* ordered In₀.₅Ga₀.₂₅Al₀.₂₅Sb in P4̄m2: PBEsol lowest optical phonon frequency at Γ (imaginary shown as negative) 38.71 cm⁻¹, linear CTE α_avg (300 K) 5.392 ppm/°C, average Grüneisen parameter at 300 K 0.615, isobaric heat capacity at 300 K 47.68 J/(mol K), absolute entropy at 298.15 K 80.50 J/(mol K)